Ba2MgIrO6 (Fm-3m, no. 225), Mössbauer signal from 193Ir nuclei | DFT (r2SCAN) | iridium isomer shift referenced to metallic iridium: 0.77 mm/s
MgCu (Pm-3m) | DFT (r2SCAN) | real part of the relative permittivity at 633 nm: -20 | optical dielectric constant (imaginary part, 633 nm): 27
Ti6FeZn5 (Immm, no. 71) | DFT (r2SCAN) | unscreened plasma frequency: 1.48 eV | root-mean-square Fermi velocity: 1.54 ×10⁵ m/s | interconnect figure of merit ρλ: 38.2 ×10⁻¹⁶ Ω m² | minimum plasma frequency: 1.32 eV | maximum plasma energy ħω_p: 1.71 eV | ρλ along the most favorable axis: 29.9 ×10⁻¹⁶ Ω m²
CuIn5Se4S4 (P-42m, no. 111) | r2SCAN+rVV10 | V/N: 25.8 Å³ per atom
Nb4Te3Br5 (P1, no. 1) | r2SCAN+D4 | exfoliation energy per unit area: 12.7 meV/Å²
L12 Fe3Pt, +3% biaxial strain in the (111) plane | hybrid DFT (HSE06) | net magnetization: 2.43 μB per atom [measured: unstrained Fe3Pt (Cu3Au (L1_2) type, ordered, Pm-3m): saturation moment per atom = 2.2 μB (extrapolated to 0 K, magnetization)]
Ba4Ga2O (P21/m) | r2SCAN+rVV10 | V_zz(O): -1.22 ×10²¹ V/m² | EFG asymmetry parameter η at the O site: 0.50 | abs(C_Q) for O: 0.757 MHz | highest O NQR frequency: 0.217 MHz
LaPd4Cu (Cmmm) | DFT (r2SCAN) | DOS(E_F): 0.41 per eV per atom
Cs2BiPuO6 (Fm-3m, no. 225) | DFT (r2SCAN) | energy above the convex hull: 35 meV/atom | E_coh: 4.41 eV per atom | calculated density: 7.86 g/cm^3 | formation energy per atom including spin-orbit coupling: -2.024 eV per atom
LiBaPuBr6 (P-31c, no. 163) | r2SCAN+U | net magnetization: 0.56 μB per atom
CoIr3 (P63/mmc, no. 194) | DFT (r2SCAN) | Co-projected spin moment magnitude from a calculation with spin-orbit coupling: 2.14 Bohr magnetons | Ir-projected spin moment magnitude from a calculation with spin-orbit coupling: 0.48 Bohr magnetons | net μ_spin (SOC): 3.44 μB per formula unit
PdSi0.25Sn0.75 (Pnma), random alloy | DFT (r2SCAN) | average Pd–Si nearest-neighbor distance: 2.56 Å | average Pd–Sn nearest-neighbor distance: 2.73 Å